DFT results

- Re2S3Te (space group No. 156): r2SCAN (remark: another spin order may be lower) magnetic moment 0.59 μB/formula unit
- FePbO3 (space group R-3): HSE06 (remark: doubtful: the run may have ended in a false, metastable or unconverged electronic or spin state) total magnetic moment per formula unit 2.0 μB
- Heusler Co2VSn: r2SCAN magnetic moment 3.0 μB/formula unit
- Hf2Ti3Si4 (space group P41212): r2SCAN magnetic moment 0.00 μB/formula unit
- V-Fe-Al compound VFe3Al2 (space group No. 65): r2SCAN total magnetic moment 0.00 μB per formula unit
- MgIn30MoO32 (magnesium indium molybdenum oxide) (space group No. 99): r2SCAN (remark: the magnetic order is undecided) total magnetic moment 1.99 μB per formula unit
- As2Se3 (space group No. 166): r2SCAN+rVV10 total spin moment per formula unit 0.00 μB
- Ba-Ag-In compound Ba8AgIn2 (space group No. 12): r2SCAN magnetic moment per formula unit 0.00 μB
- Na2Fe3O6 (sodium iron oxide) (space group No. 12): r2SCAN+U total spin moment per formula unit 4.00 μB
- YTi2O5 (yttrium titanium oxide) (space group No. 31): r2SCAN+U net moment 0.00 μB/formula unit
- Cr3Pt5 (space group Cmmm): HSE06 total magnetic moment per formula unit 10.78 μB
- MnFePdNi5 (space group P4/mmm): LDA (remark: another spin order may be lower) magnetic moment per formula unit 9.16 μB
- TlAg2AlTe4 (thallium silver aluminum telluride) (space group No. 82): r2SCAN+rVV10 magnetic moment 0.00 μB/formula unit
- Re2MoS4Se2 (space group No. 187): r2SCAN+D3(BJ) (remark: another spin order may be lower) total spin moment 1.48 μB/formula unit
- PuSbTe (space group No. 129): r2SCAN (remark: other calculations of this phase find no net moment) magnetic moment per formula unit 4.88 μB
- Co-Sn compound CoSn (space group No. 191): PBEsol magnetic moment 0.00 μB per formula unit